Simulation summary

Calculations on Sr on Zn's site in SrZnF4 [I41/a] (in the growth that favours it most) with r²SCAN with HSE06 band edges yield a defect formation energy at the valence band maximum (q = +1) of -1.09 eV and a defect formation energy at the valence band maximum (q = 0) of 0.73 eV.